When Fe3NiAu4 [#10] is calculated with EAM (force field), the unit-cell volume is 112.7 Å³, the number of atoms in the cell is 8 and the volume per atom is 14.09 Å³.
When HfNbC2 [#166] is calculated with MACE-MPA-0 (machine-learned potential), the unit-cell volume (hexagonal axes) is 142.9 Å³, the number of atoms in the cell is 12 and the volume per atom is 11.91 Å³.
When Ba4Ni9In13 [#187] is calculated with DFT-PBE, the unit-cell volume (Z = 1) is 575.4 Å³.
When Ba2ZrTiO6 [#99] is calculated with DFT-r2SCAN (remark: doubtful), the unit-cell volume is 138.5 Å³ and the number of formula units Z is 1.
We ran DFT-r2SCAN on Zr2AlO5 [#63] and found that its unit-cell volume (Z = 4) is 401.1 Å³.
We ran DFT-r2SCAN on ZnHfO3 [#148] and found that its unit-cell volume (hexagonal axes, 30 atoms) is 346.4 Å³.
When La3Au4Si2 [#12] is calculated with DFT-r2SCAN, the unit-cell volume (Z = 2) is 426.8 Å³.
We ran DFT-r2SCAN on Nb3CAs [Cmcm] and found that its unit-cell volume (Z = 4) is 297.0 Å³.
We ran revPBE+D3(BJ)-ATM on NaCl-type LaSb and found that its unit-cell volume (8 atoms) is 268.3 Å³.
We ran DFT-PBE on Pb2BiNbO6 [#38] and found that its unit-cell volume is 365.5 Å³, its number of formula units Z is 2 and its volume per atom is 18.28 Å³.
When Li2PtAg2 [#166] is calculated with DFT-r2SCAN, the unit-cell volume (hexagonal axes) is 229.5 Å³ and the number of formula units Z is 3.
We ran DFT-PBEsol on Ta5W4 [#139] and found that its unit-cell volume is 300.5 Å³, its number of formula units Z is 2 and its volume per atom is 16.69 Å³.
We ran rVV10 on CH2N4 [#1] and found that its unit-cell volume is 71.78 Å³, its number of atoms in the cell is 7 and its volume per atom is 10.25 Å³.
We ran DFT-PBE on Ba2SnTiO6 [#225] and found that its unit-cell volume (40 atoms) is 550.9 Å³.
We ran DFT-PBEsol on NiAuAgIn2 [#156] and found that its unit-cell volume is 92.88 Å³ and its number of atoms in the cell is 5.
When Nb2MoAlC2 [P63mc] is calculated with N12, the unit-cell volume is 152.3 Å³ and the number of atoms in the cell is 12.